Calculated properties

According to LDA+SOC, InSbS4 [P2/m] (-1% uniaxial strain along [010]) has a calculated energy gap of 0.22 eV. According to r2SCAN+U+rVV10, CsUVCl6 [P312] has a nearest-neighbour bond length d(V–Cl) of 2.51 angstrom, a nearest-neighbour bond length d(U–Cl) of 2.76 angstrom and a nearest-neighbour bond length d(Cs–Cl) of 3.43 angstrom. At the r2SCAN+U+rVV10 and HSE06 level, CoSb2O3Br2 [P-1] shows a static relative permittivity of 11.1. At the r2SCAN level, Ag5Au6Sb [Immm] shows an antimony electric field gradient (V_zz) of 7.79 ×10²¹ V/m², an asymmetry parameter of the electric field gradient at Sb of 0.39, a Sb quadrupolar coupling constant C_Q (absolute value) of 102 MHz and a highest Sb NQR frequency of 29.8 MHz. At the r2SCAN level, Y2Zn2In [Cmmm] shows an indium electric field gradient (V_zz) of 7.91 ×10²¹ V/m², an asymmetry parameter of the electric field gradient at In of 0.08, an In quadrupolar coupling constant C_Q (absolute value) of 148 MHz and a highest In NQR frequency of 24.6 MHz. According to r2SCAN, BiSnSbO6 [P312] has a number of 5p electrons per tin atom in filled states of 0.9, a DOS-weighted average of E − E_VBM over occupied Sn 5p states of -4.35 eV, a number of 5s electrons per antimony atom in filled states of 0.7, a DOS-weighted average of E − E_VBM over occupied Sb 5s states of -8.36 eV, a number of 5p electrons per antimony atom in filled states of 1.1 and a DOS-weighted average of E − E_VBM over occupied Sb 5p states of -4.99 eV. According to r2SCAN+rVV10, Pb2F3 [P63/mmc] has a density of 7.99 g cm⁻³, a decomposition energy ΔE_d (compound minus competing phases) of 335 meV per atom, a cohesive energy (E_coh) of 3.77 eV/atom and an electronic DOS g(E_F) of 0.27 per eV per atom. According to HSE06 with spin-orbit coupling where it matters, at 300 K, TaMo2O6 [P42/mnm] (remark: without spin-orbit coupling) has a m*_DOS,e (HSE06) of 0.98 m_0. At the r2SCAN+rVV10 level, BiSiSe3 [R-3] shows a selenium electric field gradient (V_zz) of 17.3 ×10²¹ V/m² and an asymmetry parameter of the electric field gradient at Se of 0.37. According to r2SCAN, LuCuSi [P63/mmc] has a ρ × λ (worst axis) of 45.7 ×10⁻¹⁶ Ω m². At the r2SCAN+rVV10 shifted to the HSE06 gap level, (HCl)(Cl2) [P-1] shows a calculated E_onset − E_g of 0.24 eV, a direct absorption edge (α = 10 μm⁻¹) of 5.15 eV, a coefficient of direct absorption for 589 nm light of 0.00 per μm and an ideal solar cell efficiency for a 0.5 μm thick absorber with direct absorption only of 0.0 %. According to r2SCAN, FrRb(O2)2 [C2/m] has an electron DOS effective mass of 2.6 m_0, a N_C (300 K) of 1.1e+20 cm^-3, an energy distance to the next-lowest conduction band with the same spin orientation of 0.00 eV, an energy separation to the opposite-spin conduction band minimum of 3.10 eV, a hole mass of 5.7 m_0 and a hole DOS mass m_dh of 5.0 m_0. According to PET-MAD-S 1.6 (machine-learned potential), MgTi2O4 [Fd-3m] (+1% uniaxial strain along [001]) has a lowest optical phonon frequency at Γ (imaginary shown as negative) of 130.9 cm-1. According to r2SCAN, a TiCu/SiGe(110) Schottky junction has an areal energy density of the interface of -0.21 J m⁻². According to HSE06, Ag3RuBr2F6 [C2/m] has a calculated minimum direct energy gap of 1.00 eV. At the r2SCAN+U level, UB4O8 [C2/c] (for T = 600 K) shows a third-order anharmonic force in classically sampled thermal configurations as a percent of the harmonic force of 14, a percentage contribution of four-phonon processes to the scattering of heat-carrying phonons of 6 and a wave-like tunneling share of κ_L in percent of 15.